At the r2SCAN+rVV10 level, orthorhombic Ba2GeSe4 (Ama2) (300 K) shows a lattice thermal conductivity of 0.53 W/(m K), an isotopically pure lattice thermal conductivity of 0.55 W/(m K), a lattice thermal conductivity in 100 nm grains of 0.45 W/(m K), a lattice thermal diffusivity of 0.43 mm²/s, an isochoric heat capacity of 1.24 MJ/(m³ K) and a heat capacity weighted anharmonic linewidth percent of frequency of 3.3.

At the r2SCAN+rVV10 level, monoclinic Mg3Te2Se (Cc) (300 K) shows a lattice thermal conductivity (a) of 9.1 W/(m K), a lattice thermal conductivity (b) of 7.9 W/(m K) and a lattice thermal conductivity (c) of 9.0 W/(m K).

At the r2SCAN+rVV10 level, orthorhombic La4N2Te3 (Pnma) (600 K) shows a lattice thermal conductivity (a) of 0.68 W/(m K), a lattice thermal conductivity (b) of 1.1 W/(m K) and a lattice thermal conductivity (c) of 0.75 W/(m K).

According to DFT-r2SCAN, tetragonal Be2TeS (I-42d) (300 K) has a lattice thermal conductivity (a) of 31 W/(m K), a lattice thermal conductivity (b) of 31 W/(m K) and a lattice thermal conductivity (c) of 35 W/(m K).